First-principles data

Calculations on Sr3In2SnGe (space group Imm2) with vdW-DF3-opt2 yield a cell volume (14 atoms) of 442.8 Å³.
Calculations on VRuCu2 (space group P4/mmm) with HISS yield a cell volume of 49.24 Å³, a number of formula units Z of 1 and a volume per atom of 12.31 Å³.
With PBEsol, we obtain for Fe2NbZrAsP (space group Pmn2_1) a unit cell volume of 162.8 Å³, a number of formula units Z of 2 and a volume per atom of 13.56 Å³.
Calculations on Ta2TiNaN4 (space group R-3m) with r2SCAN yield a unit-cell volume (hexagonal axes) of 263.0 Å³ and a number of formula units Z of 3.
With r2SCAN, we obtain for MoSnCdO6 (space group P312) a unit cell volume of 115.3 Å³ and a number of formula units Z of 1.
Calculations on Hf2N (space group P4_2/mnm) with PBE yield a volume of the unit cell (Z = 2) of 92.70 Å³ and a volume per atom of 15.45 Å³.
Calculations on Fe2Ba2LiN3 (space group C2/c) with MACE-MPA-0 (machine-learned potential) yield a cell volume of 548.2 Å³ and a number of formula units Z of 4.
With PBE, we obtain for Ni13Lu4C4 (space group Cmmm) a conventional cell volume (Z = 2) of 526.7 Å³.
With r2SCAN, we obtain for SnPtZr (space group F-43m) a cell volume of 259.3 Å³, a number of formula units Z of 4 and a volume per atom of 21.61 Å³.
With r2SCAN, we obtain for La5K7H2O10 (space group C2/m) a volume of the unit cell of 1812 Å³, a number of atoms in the cell of 96 and a volume per atom of 18.88 Å³.
Calculations on AlCuRu2 (space group Pmmm) with HSE06 yield a unit cell volume of 51.65 Å³ and a number of formula units Z of 1.
With SevenNet-l3i5 (machine-learned potential), we obtain for Cu3Zr (space group P6_3/mmc) a unit cell volume (8 atoms) of 118.2 Å³.